Computed values

tetragonal ZnF2, F interstitial (F(i)) | r²SCAN with HSE06 band edges | (0/-) CTL above the VBM: 1.86 eV | (0/-) CTL below the CBM: 4.29 eV
Sc3CoAl3Si2 (space group P-62m, no. 189) | DFT-HSE06 | density of states N(E) averaged over approximately E_F ± 0.2 eV: 0.226 states/eV per atom